DFT results

With HSE, we obtain for NiPt7 in Fm-3m a calculated band gap of 0.00 eV.

Calculations on Lu3O7Ta in P-1 with r²SCAN yield a shear modulus of 89 GPa and a Young's modulus of 229 GPa.

Calculations on InAlAs2 in R3m (at 600 K) with r²SCAN+rVV10 yield a lattice thermal conductivity (a) of 12 W/(m K), a lattice thermal conductivity (b) of 12 W/(m K) and a lattice thermal conductivity (c) of 8.6 W/(m K).

Calculations on the (100) surface plane of AlFe4Si3 in P4/mmm (top layer Fe2Si2, then Fe2AlSi) with r²SCAN yield a work function of 4.84 eV.

With r²SCAN+rVV10, we obtain for BrCr2ITe2 in Pmm2 a states at Fermi level with spin-orbit coupling of 0.18 per eV per atom.

Calculations on Se replacing As (Se_As) in As2GeK2 in Ibam (growth conditions most conducive to defect formation) with r²SCAN+rVV10 with HSE06 band edges yield a formation energy with Fermi level in mid gap of 1.15 eV.

Calculations on SnSrTe2 in P4/mmm with r²SCAN+SOC (remark: The undoped crystal's own electrons and holes change the coefficient by 10 μV/K or more up to 10¹⁸ per cm³ at 600 K and up to 10¹⁹ at 900 K, and the second set's often at heavier doping and lower temperature too. Those values hang on the gap, and on giving electrons and holes the same relaxation time. r2SCAN usually makes a gap too narrow. HSE06 gives these bands a gap of 0.50 eV) yield a undoped conductivity over relaxation time (a, 300 K) of 0.0014 ×10¹⁸ per Ω m s, a undoped conductivity over relaxation time (a, 600 K) of 0.11 ×10¹⁸ per Ω m s, a undoped conductivity over relaxation time (a, 900 K) of 0.72 ×10¹⁸ per Ω m s, a undoped conductivity over relaxation time (c, 300 K) of 0.0011 ×10¹⁸ per Ω m s, a undoped conductivity over relaxation time (c, 600 K) of 0.076 ×10¹⁸ per Ω m s and a undoped conductivity over relaxation time (c, 900 K) of 0.47 ×10¹⁸ per Ω m s.

With r²SCAN, we obtain for Ba2Pd6SbTe in C2/m a states at Fermi level with spin-orbit coupling of 0.33 per eV per atom.